Calculated properties

vdW-DF-cx predicts that Al1 Ga1 P2 (space group No. 160) has a unit cell volume (hexagonal axes) of 253.9 Å³, a number of formula units Z of 3 and a volume per atom of 21.16 Å³.